r2SCAN + spin-orbit coupling gives electrons in Bi3Mg2Sb3O14 [R-3m] a highest power factor normalised by the relaxation time at 300 K of 6.9 ×10¹⁰ W/(m K² s), a highest power factor normalised by the relaxation time at 600 K of 15 ×10¹⁰ W/(m K² s) and a highest power factor normalised by the relaxation time at 900 K of 20 ×10¹⁰ W/(m K² s).

r2SCAN + spin-orbit coupling predicts that n-type conduction in AgCN<sub>4</sub>H<sub>4</sub> [P-1] has a highest power factor normalised by the relaxation time at 300 K with a Seebeck coefficient of magnitude no less than 100 microvolts per K of 9.7 ×10¹⁰ W/(m K² s).